We ran r²SCAN on orthorhombic W3Mo (Cmcm, no. 63) and found that its unscreened plasma energy of the conduction electrons is 7.37 eV, its lowest volume plasmon energy E_p is 15.72 eV, its percentage of solar radiation absorbed by an opaque slab is 37 %, its luminous transmittance T_lum for a 10 nm thin film is 17 %, its spectral extent of optical hyperbolicity is 0.00 eV and its average imaginary part of the interband relative permittivity (800–2500 nm) is 24.
We ran r²SCAN+rVV10 on In4Sn2Bi5 (C2/m) and found that its unscreened plasma energy of the conduction electrons is 4.87 eV, its lowest principal unscreened plasma frequency is 4.39 eV, its lowest volume plasmon energy E_p is 12.72 eV, its −ε′/ε″ (633 nm) is 0.94, its percentage of solar radiation absorbed by an opaque slab is 23 % and its luminous transmittance T_lum for a 10 nm thin film is 17 %.
We ran r²SCAN on cubic HfTiMnRu (F-43m, no. 216) and found that its unscreened plasma energy of the conduction electrons is 4.80 eV, its lowest volume plasmon energy E_p is 10.44 eV, its percentage of solar radiation absorbed by an opaque slab is 42 %, its luminous transmittance T_lum for a 10 nm thin film is 21 % and its average imaginary part of the interband relative permittivity (800–2500 nm) is 34.
When monoclinic IrPt2B2 (C2/m, no. 12) is calculated with r²SCAN, the unscreened plasma energy of the conduction electrons is 4.64 eV, the lowest principal unscreened plasma frequency is 3.85 eV, the percentage of solar radiation absorbed by an opaque slab is 44 %, the luminous transmittance T_lum for a 10 nm thin film is 25 %, the spectral extent of optical hyperbolicity is 0.00 eV and the average imaginary part of the interband relative permittivity (800–2500 nm) is 31.